Formula; Symmetry; Method; Remark; Result
rhombohedral O24P6Ta3W; R3; r²SCAN+U; -; "highest phonon frequency 1282 cm-1; mean phonon frequency 503 cm-1; Debye temperature of the mean phonon frequency 966 K; widest phonon gap 269 cm-1; zero point energy 93.6 meV/atom; isochoric specific heat at 298 K 0.420 J/(g K)"
cubic AgGaCr4Se8 (silver gallium chromium selenide); F-43m; DFT (r2SCAN); may be too low, without LO-TO splitting; highest phonon frequency 297 cm-1
orthorhombic CuZnSnO4 (copper zinc tin oxide); Imma; DFT (r2SCAN); -; "highest phonon frequency 660 cm-1; highest longitudinal phonon frequency at gamma 660 cm-1; mean phonon frequency 342 cm-1; Debye temperature of the mean phonon frequency 657 K; widest phonon gap 0 cm-1; zero point energy 63.7 meV/atom"